Calculated properties

AlFeGaSc4Zn [R3m] / PET-OMat-S (machine-learned potential) / cell volume per atom: 18.2 A^3/atom
BeCd3S4 [I-42m], +1% uniaxial strain along [110] / PET-OMAD-S (machine-learned potential) / cell volume per atom: 21.6 A^3/atom
AlPd7 [Fm-3m] / PET-MAD-S 1.6 (machine-learned potential) / cell volume per atom: 14.7 A^3/atom
PtTa2V [P4/mmm] / HSE06 / cell volume per atom: 16.0 A^3/atom